When NaMnSi2O6 (C2/c) is calculated with HSE06, the unit cell volume (40 atoms) is 426.0 Å³.
When PbBiO₂I₂ (P4/mmm) is calculated with r2SCAN+rVV10, the cell volume V (Z = 2) is 315.0 Å³.
When BaPtH2 (R-3m) is calculated with r2SCAN, the unit cell volume (hexagonal axes) is 229.4 Å³, the number of atoms in the cell is 12 and the volume per atom is 19.12 Å³.
We ran SevenNet-0 (machine-learned potential) on GeMg3O4 (R-3m) and found that its volume of the unit cell (hexagonal axes) is 252.3 Å³ and its number of formula units Z is 3.
When BiCoSe (P2₁3) is calculated with r2SCAN, the cell volume V is 230.6 Å³ and the number of atoms in the cell is 12.
We ran AM05 on WAlCu (I4mm) and found that its cell volume V is 82.77 Å³ and its number of atoms in the cell is 6.
When MgGaF₅ (P1̄) is calculated with r2SCAN, the unit cell volume (Z = 2) is 165.3 Å³.
When Mg₂Sc₆FeCo₃ (I4mm) is calculated with PET-OMat-S (machine-learned potential), the cell volume is 433.6 Å³ and the number of atoms in the cell is 24.
When CdBiS2Cl (C2/m) is calculated with HSE06, the volume of the conventional unit cell is 491.0 Å³, the number of formula units Z is 4 and the volume per atom is 24.55 Å³.
When BaGa₂Sb (P4mm) is calculated with PBEsol, the unit cell volume (Z = 1) is 114.2 Å³.
We ran PBEsol on CoGe₂ (I4/mcm) and found that its cell volume is 162.5 Å³ and its number of formula units Z is 4.
When BeCd₃Zn₆S₁₀ (Pm) is calculated with PET-MAD-S 1.6+D3(BJ) (machine-learned potential), the unit-cell volume is 405.5 Å³ and the number of atoms in the cell is 20.
We ran PBEsol on SnS2 (Fd-3m) and found that its cell volume is 1110 Å³, its number of atoms in the cell is 48 and its volume per atom is 23.12 Å³.
When Ag₅AlS₄ (P2₁) is calculated with r2SCAN+rVV10, the unit-cell volume is 389.2 Å³ and the number of formula units Z is 2.
When Sc₂B₂O₅F₂ (Cmmm) is calculated with r2SCAN, the volume of the conventional unit cell is 266.6 Å³ and the number of atoms in the cell is 22.
We ran r2SCAN on melilite-type Ba₂MgGe₂O₇ and found that its cell volume (Z = 2) is 391.2 Å³ and its volume per atom is 16.30 Å³.
We ran r2SCAN+rVV10 on Pd2SnBi (Pmmn) and found that its conventional cell volume (8 atoms) is 168.2 Å³.
We ran PBE on V₉Pt (P4/mmm) and found that its volume of the unit cell (Z = 1) is 136.3 Å³.
We ran SevenNet-0 (machine-learned potential) on Ti₃NbNiCu₃ (Pmm2) and found that its volume of the conventional unit cell is 115.1 Å³ and its number of atoms in the cell is 8.
When Na₂W₄O₁₃ (P1̄) is calculated with r2SCAN, the unit cell volume is 512.2 Å³ and the number of atoms in the cell is 38.
When Na₂CaO₂ (P3̄m1) is calculated with WC, the unit cell volume is 68.76 Å³, the number of formula units Z is 1 and the volume per atom is 13.75 Å³.
We ran r2SCAN on NdMnZnGe₂ (I4̄m2) and found that its volume of the unit cell (Z = 2) is 188.9 Å³.
We ran PBE on Al₄C₂Si (R3m) and found that its unit-cell volume (hexagonal axes, Z = 3) is 299.2 Å³.
We ran PET-OMat-S (machine-learned potential) on ordered NaSe₀.₅S₀.₅ (P6₃mc) and found that its unit-cell volume (8 atoms) is 194.8 Å³.